[r²SCAN+rVV10] C12H8N2O5 (C2/c): energy spacing of the two uppermost valence bands = 0.29 eV
[r2SCAN] Sr2CaPt4Zn3 (P-4m2): average Bader charge of Sr = 1.43 e, average Bader charge of Ca = 1.30 e, average Bader charge of Pt = -1.20 e, average Bader charge of Zn = 0.21 e
[r²SCAN+rVV10] Pb2GeBr6 (P-31m): electron mass m* in the basal (ab) plane = 0.31 m0, electron effective mass along c = 1.3 m0
[r²SCAN0] ZnO (P63mc), -1% biaxial strain in the (11-20) plane: computed E_g (direct) = 3.477 eV, strain energy E_s = 1.462 meV/atom, mean in-plane stress σ_∥ (positive = tensile) = -1.982 GPa; vs experiment: unstrained ZnO (adamantine, P63mc): band gap = 3.3 eV (300 K)
[r2SCAN] Ca7Mg16PtF48 (Cm), (1 1 -1) face: surface energy per unit area = 0.67 J/m2
[r²SCAN+rVV10 shifted to the HSE06 gap] C17H12MnNO4 (P-1): static refractive index n(0) = 1.87, ion-clamped dielectric constant = 3.50, refractive index at 589 nm = 1.95, long-wavelength Δn = 0.335, birefringence Δn at 589 nm = 0.402, Abbe's number = 14
[a dielectric-dependent hybrid + SOC] β-(AlxGa1−x)2O3 (x = 0.375)/β-Ga2O3 heterojunction, pseudomorphic on β-Al0.25Ga1.75O3(−201): conduction band offset E_c(second layer) − E_c(first layer) = -0.586 eV, computed band gap E_g of the first layer = 5.817 eV, computed band gap E_g of the second layer = 5.118 eV
[HSE03+SOC] LiLu2NbO6 (R3): lowest zone-center optical phonon frequency (negative if imaginary) = 110.1 cm^-1
[r2SCAN] HfCoGa (P-62m), (11-21) face (remark: on the HfCo side of (11−21), next to Co, Ga and Hf): r2SCAN energy of N2 fragments coadsorbed on neighboring sites = -2.75 eV
[r²SCAN+U] Ba6Co7F26 (Cm): average Bader charge of Ba = 1.74 e, average Bader charge of Co = 1.53 e, average Bader charge of F = -0.81 e
[r2SCAN] Ca2LaMg2 (Cmcm): plasma energy = 2.25 eV, root mean square (RMS) electron velocity on the Fermi surface = 2.95 ×10⁵ m/s, ρλ = 31.2 ×10⁻¹⁶ Ω m², plasma frequency along the direction where it is lowest = 1.38 eV, maximum Drude plasma frequency = 2.89 eV, resistivity–mean free path product along the best axis = 20.3 ×10⁻¹⁶ Ω m²
[r²SCAN+rVV10 with HSE06 band edges] Mg2Sn2As3P (C2), Cr on Sn's site: number of unpaired electrons per defect of charge +1 = 1, number of unpaired electrons per defect of charge 0 = 2, number of unpaired electrons per defect of charge -1 = 3
[r2SCAN] Hf3ZnO (Cmcm): unscreened Drude plasma energy = 3.81 eV, minimum unscreened plasma energy over polarizations = 2.24 eV, energy of the lowest plasmon mode = 16.23 eV, solar absorptivity of the opaque material = 47 %, fraction of daylight transmitted by a 10-nm-thick film = 28 %, hyperbolic window width = 0.00 eV
[r²SCAN-L] Zr7Te (Fm-3m), Cl replacing Te (Cl_{Te}), 1 in 4: density of states within about 0.4 eV of the Fermi energy = 1.227 states/eV per atom
[r2SCAN] PtSiP (P21): energy spacing of the two uppermost valence bands = 0.00 eV
[r²SCAN+rVV10] amorphous bismuth tungsten oxide (W/(Bi+W) = 0.33) (remark: a learned potential made the glass; the cells have voids): Cahill-Pohl minimum thermal conductivity at room temperature = 0.45 W/(m·K), Cahill–Pohl κ_min in the high-temperature limit = 0.46 W/(m·K), longitudinal sound velocity v_l = 2.64 km/s, transverse elastic wave velocity = 1.44 km/s